formula, symmetry, theory, density of states at the Fermi energy [per eV per atom]
Ag2Pd3Ba, P6/mmm, DFT-r2SCAN, 0.33